{"compound": "CuPt-ordered InAs0.5P0.5", "system": "Tm_In, site 3a at 0 0 0.5, in the growth that favours it most", "method": "r2SCAN+rVV10 with HSE06 band edges", "charge-state 0 formation energy (EF at the VB maximum) [eV]": 1.65}
{"compound": "LiLaOS", "space_group": "P4/nmm", "method": "DFT (r2SCAN)", "Bader partial charge averaged over Li sites [e]": 0.87, "Bader partial charge averaged over La sites [e]": 2.07, "Bader partial charge averaged over O sites [e]": -1.34, "Bader partial charge averaged over S sites [e]": -1.60}